Computed values

TaNi4Al3 [R-3m] by r²SCAN → unit cell volume (hexagonal axes) 299.0 Å³, number of atoms in the cell 24
SrCuSF [P4/nmm] by OFR2 → volume of the unit cell (Z = 2) 131.2 Å³
YRhC2 [C2] by GGA-PBEsol (remark: doubtful: it relaxed to a cell whose proportions differ from the given one's by over 8%) → unit cell volume (8 atoms) 103.8 Å³
GaB2Al3N6 [P31m] by PET-MAD-S 1.6 (machine-learned potential) → volume of the conventional unit cell 106.8 Å³, number of formula units Z 1
indium bismuthide [Fm-3m] by WC → unit cell volume 239.8 Å³, number of atoms in the cell 8
Li2Cr3SO8 [R-3m] by PET-OMat-S (machine-learned potential) → unit cell volume (hexagonal axes, 42 atoms) 436.0 Å³
α-Zr [P63/mmc] by EAM (force field) → unit cell volume 46.37 Å³, number of atoms in the cell 2
BeZnSe2 [P3m1] by GGA-PBEsol → conventional cell volume 78.57 Å³, number of atoms in the cell 4, volume per atom 19.64 Å³
In5GaP6 [P3m1] by PET-OMat-S (machine-learned potential) → unit cell volume (12 atoms) 306.3 Å³
TbCuTe2 [P3m1] by r²SCANh → unit cell volume (4 atoms) 113.3 Å³
MoW3 [Fm-3m] by SevenNet-0 (machine-learned potential) → conventional cell volume (16 atoms) 258.4 Å³
TaO2 [R-3m] by r²SCAN+D3(BJ) → cell volume V (hexagonal axes) 222.6 Å³, number of atoms in the cell 18
Ge3Si [P-4m2] by PET-OMAD-S (machine-learned potential) → cell volume V 87.85 Å³, number of formula units Z 1
LaAuO [P213] by r²SCAN+rVV10 → conventional cell volume (Z = 4) 261.8 Å³
Sr3Ca2O5 [P63/mmc] by r²SCAN → unit cell volume 314.4 Å³, number of atoms in the cell 20
CoPt3Al6 [P3m1] by EAM (force field) → volume of the conventional unit cell (Z = 1) 159.5 Å³